DFT results

crystal, space group, system, method, remark, result, measured
YCu2O4, I41/a, -, r2SCAN meta-GGA, -, electric field gradient Vzz at Y 1.49 ×10²¹ V/m²; Y quadrupolar asymmetry parameter ηQ 0.10; electric field gradient Vzz at Cu -9.40 ×10²¹ V/m²; Cu quadrupolar asymmetry parameter ηQ 0.19; magnitude of CQ(Cu) 50.0 MHz; highest Cu NQR frequency 25.2 MHz, -
tetragonal Sr4Ru3O10, "I4/mmm, No. 139", -, r2SCAN meta-GGA, -, magnetic Curie temperature 322 K; magnetic transition temperature (MFA) 695 K; Curie–Weiss temperature 695 K; magnon bandwidth 507 meV, "Sr4Ru3O10 (Pbam): Curie temperature 105 K, Curie-Weiss temperature 105 K (in the basal plane, Pauli susceptibility subtracted, field 0.1 T, magnetic susceptibility)"
rhombohedral LaNi2RuGa4, "R-3m, No. 166", -, r2SCAN meta-GGA, -, ruthenium 4d occupation number per atom 7.6; occupied Ru 4d band center relative to the Fermi level -2.54 eV; gallium 4s occupation number per atom 1.1; occupied Ga 4s band center relative to the Fermi level -6.96 eV; gallium 4p occupation number per atom 2.2; occupied Ga 4p band center relative to the Fermi level -3.53 eV, -
Ga0.633B0.367N, "P63mc, No. 186", randomly mixed alloy, HSE06 hybrid DFT, "The cell didn't keep the structure that is given, since its atoms lie 0.28 Å (rms) from their sites, so its values are those of a distorted form", theoretical electronic band gap 3.94 eV, -
orthorhombic ZrP2S7 (101), "Fddd, No. 70", terminated by S over S, r²SCAN+rVV10, -, displacement of surface sulfur atoms away from the middle of the slab -0.22 Å, -
NaEuCu2F8, I422, -, r2SCAN meta-GGA, -, mh* (ab plane) 19 m_0, -
iridium, -, "biaxial ε∥ = -3%, (110) plane", MN12-SX, -, density of electronic states g(E) within roughly 0.2 eV on either side of the Fermi level 0.606 states/eV per atom; ⟨vF⟩ 10.86 10⁵ m/s, -
tetragonal CrPaSi2O8, "I-4m2, No. 119", -, r²SCAN+U, -, NN Si–O separation 1.61 Å; NN Cr–O separation 2.11 Å; NN Pa–O separation 2.17 Å, -